Within PBEsol, Si: the Si(001) surface with 2 Ge, 1 Sb and 1 Si added, structure 8c8f97 is found to have a relative energy (starting structure = 0) of -1.38 eV. Within PBEsol, SiO2: α-quartz with 2 C, 1 N and 1 H added, and 2 Si removed, structure 31d43c is found to have a relative energy (starting structure = 0) of -0.23 eV. Within PBEsol, the Cu(111) slab with an additional 2 Si and 2 H (model 465629) is found to have a relative energy (starting structure = 0) of -0.51 eV. HfO2: monoclinic HfO2 with 3 C, 1 F and 1 H added, and 3 O removed, in charge state +2, structure 0e5548 was studied in PBEsol, where its relative energy (starting structure = 0) equals -5.67 eV. SiC: 4H-SiC with 1 O added, and 2 C and 1 Si removed, in charge state +2, structure 4a23ec was studied in PBEsol, where its relative energy (starting structure = 0) equals -2.98 eV. MoS2: monolayer MoS2 with 1 Mo, 1 O and 2 H added, structure 3f6e79 was studied in PBEsol, where its relative energy (starting structure = 0) equals -2.75 eV. Within PBEsol, CdTe: CdTe with 1 In and 1 P added, and 1 Cd and 2 Te removed, in charge state −2, structure f7cbbd is found to have a relative energy (starting structure = 0) of 0.12 eV. Within PBEsol, Al2O3: α-Al2O3 with 1 Al and 1 H added, in charge state +2, structure 92a87c is found to have a relative energy (starting structure = 0) of -3.10 eV.